Calculated properties

crystal  space group  functional  result
monoclinic Ba<sub>3</sub>PdAl<sub>10</sub>O<sub>20</sub>  C2/m  r2SCAN meta-GGA  mean phonon frequency (Ba) 99 cm-1; mean phonon frequency (Pd) 290 cm-1; mean phonon frequency (Al) 465 cm-1; mean phonon frequency (O) 485 cm-1
monoclinic Sr<sub>2</sub>(SO<sub>3</sub>)(SO<sub>4</sub>)  Cm  r2SCAN meta-GGA  mean phonon frequency (Sr) 130 cm-1; mean phonon frequency (S) 599 cm-1; mean phonon frequency (O) 475 cm-1
tetragonal RuO<sub>2</sub>  P4<sub>2</sub>/mnm  r2SCAN meta-GGA  mean phonon frequency (Ru) 249 cm-1; mean phonon frequency (O) 484 cm-1
triclinic LiTaO<sub>3</sub>  P-1  r2SCAN meta-GGA  mean phonon frequency (Li) 331 cm-1; mean phonon frequency (Ta) 178 cm-1; mean phonon frequency (O) 470 cm-1
hexagonal MoN<sub>2</sub>  P-6m2  r2SCAN meta-GGA  mean phonon frequency (Mo) 308 cm-1; mean phonon frequency (N) 660 cm-1
orthorhombic CaYAgTe<sub>3</sub>  Pnma  r²SCAN+rVV10  mean phonon frequency (Ag) 85 cm-1; mean phonon frequency (Ca) 137 cm-1; mean phonon frequency (Y) 132 cm-1; mean phonon frequency (Te) 100 cm-1
K5ScO4  Pmmn  r2SCAN meta-GGA  mean phonon frequency (K) 136 cm-1; mean phonon frequency (Sc) 307 cm-1; mean phonon frequency (O) 313 cm-1
PbS  P63mc  r²SCAN+rVV10  mean phonon frequency (Pb) 62 cm-1; mean phonon frequency (S) 166 cm-1
Cs3Ba2USe6  C2/m  r²SCAN+rVV10  mean phonon frequency (Cs) 56 cm-1; mean phonon frequency (Ba) 88 cm-1; mean phonon frequency (U) 111 cm-1; mean phonon frequency (Se) 117 cm-1
orthorhombic V<sub>2</sub>O<sub>3</sub>  Iba2  r²SCAN+U  mean phonon frequency (V) 289 cm-1; mean phonon frequency (O) 457 cm-1
hexagonal KCd(CO<sub>3</sub>)F  P-6c2  r2SCAN meta-GGA  mean phonon frequency (K) 121 cm-1; mean phonon frequency (Cd) 127 cm-1; mean phonon frequency (C) 1004 cm-1; mean phonon frequency (O) 495 cm-1; mean phonon frequency (F) 200 cm-1
orthorhombic TiO(IO<sub>3</sub>)<sub>2</sub>  Cmc2<sub>1</sub>  r²SCAN+rVV10  mean phonon frequency (Ti) 308 cm-1; mean phonon frequency (I) 199 cm-1; mean phonon frequency (O) 415 cm-1